DFT results

At the r²SCAN+rVV10 level, WTe2 (tungsten(IV) telluride) (space group R3m) shows a unit cell volume (hexagonal axes) of 233.2 Å³, a number of atoms in the cell of 9 and a volume per atom of 25.91 Å³.